Simulation summary

DFT (r2SCAN) run on Sc2Cu2Sn (Cmmm, no. 65) finished: dNN(Cu–Cu) = 2.44 Å, shortest Cu–Sn bond length = 2.66 Å, shortest Sc–Cu bond length = 2.73 Å
DFT (r2SCAN) run on Pd8Bi4Se (Pmm2, no. 25) finished: shortest Pd–Se bond length = 2.51 Å, shortest Pd–Bi bond length = 2.80 Å, dNN(Pd–Pd) = 2.86 Å
r2SCAN+rVV10 run on Sr4IrCl3 (P2/c) finished: shortest Sr–Ir bond length = 2.84 Å, shortest Sr–Cl bond length = 2.95 Å
DFT (r2SCAN) run on D88 Zr5Si3 finished: shortest Zr–Si bond length = 2.73 Å, dNN(Zr–Zr) = 2.79 Å
DFT (r2SCAN) run on Tl2Cu2HfS4 (C2/m, no. 12) finished: shortest Cu–S bond length = 2.29 Å, shortest Hf–S bond length = 2.58 Å, shortest Tl–S bond length = 3.12 Å
r2SCAN+rVV10 run on Cs3Cu2NpCl9 (C2/m, no. 12) finished: shortest Cu–Cl bond length = 2.36 Å, shortest Np–Cl bond length = 2.66 Å, shortest Cs–Cl bond length = 3.48 Å
DFT (r2SCAN) run on Zr3Ti2Ge3 (P63/mcm) finished: dNN(Ti–Ti) = 2.70 Å, shortest Zr–Ge bond length = 2.74 Å
r2SCAN+rVV10 run on Cs2NpBr4F2 (C2/m, no. 12) finished: shortest Np–F bond length = 2.09 Å, shortest Np–Br bond length = 2.80 Å, shortest Cs–F bond length = 3.03 Å
DFT (r2SCAN) run on AgPtSbS3 (P212121) finished: shortest Pt–S bond length = 2.32 Å, shortest Ag–S bond length = 2.49 Å, shortest Sb–S bond length = 2.50 Å
DFT (r2SCAN) run on HfCrCo4 (F-43m, no. 216) finished: dNN(Co–Co) = 2.39 Å, shortest Cr–Co bond length = 2.81 Å, shortest Hf–Co bond length = 2.81 Å
DFT (r2SCAN) run on Ti2Mn (I4/mcm, no. 140) finished: shortest Ti–Mn bond length = 2.62 Å
DFT (r2SCAN) run on BaLa2Rh9 (R-3m, no. 166) finished: dNN(Rh–Rh) = 2.64 Å, shortest La–Rh bond length = 3.06 Å, shortest Ba–Rh bond length = 3.11 Å
DFT (r2SCAN) run on ordered YIn1.5Al1.5 (Pmmm, no. 47) finished: shortest In–Al bond length = 3.05 Å, shortest Y–Al bond length = 3.09 Å
r2SCAN+rVV10 run on Rb2Na2CeS4 (C2/m, no. 12) finished: shortest Na–S bond length = 2.63 Å, shortest Ce–S bond length = 2.75 Å, shortest Rb–S bond length = 3.32 Å
DFT (r2SCAN) run on Li8Rh4O11 (P1, no. 1) finished: shortest Li–O bond length = 1.91 Å, shortest Rh–O bond length = 1.95 Å
DFT (r2SCAN) run on orthorhombic magnesium germanium nitride finished: shortest Ge–N bond length = 1.85 Å, shortest Mg–N bond length = 2.07 Å